Computed values

Compound  System  Theory  p-type Seebeck coefficient S (10¹⁹ cm⁻³, 900 K, CRTA) [uV/K]  Conductivity mass of holes (p = 10¹⁹ cm⁻³, T = 900 K) [m_e]  Nv*K* for 10¹⁹ holes/cm³ at T = 900 K  p-type PF_max (900 K, τ = 10 fs) [μW/(cm K²)]  Doping-optimized p-type power factor along the most favorable axis at 900 K for a 10 fs scattering time [μW/(cm K²)]  Peak σS² along the most favourable axis relative to σS² along the least favourable axis at equal p-type doping (900 K)
β-magnesium silicide  temperature: 900, bands: hse06, doping: 19  Boltzmann transport at a constant relaxation time (r2SCAN's bands fitted to HSE06's, with spin-orbit coupling)  331  0.41  7.5  99.1  99.1  1.0